Dy₃SbO₃ (100) surface (C2/m), atoms: as cut | r2SCAN+rVV10 (remark: 4f levels left out) | surface ionization energy (IE) calculated with a semilocal XC functional: 2.73 eV | depth of the conduction band minimum below the vacuum level in semilocal DFT: 2.04 eV
Ba3CrO6 (Cmc21), (110) surface, atoms: as cut, against: InP | r2SCAN meta-GGA | surface ionization energy (IE) calculated with a semilocal XC functional: 3.92 eV | depth of the conduction band minimum below the vacuum level in semilocal DFT: 2.98 eV | semilocal CBO vs. InP: 1.35 eV | hole injection barrier from InP without a hybrid functional: -1.44 eV | minimum band offset relative to InP (semilocal DFT): -1.44 eV
CuScTeS (P3m1), (11-20) surface | r2SCAN+rVV10 | surface ionization energy (IE) calculated with a semilocal XC functional: 4.43 eV | depth of the conduction band minimum below the vacuum level in semilocal DFT: 3.85 eV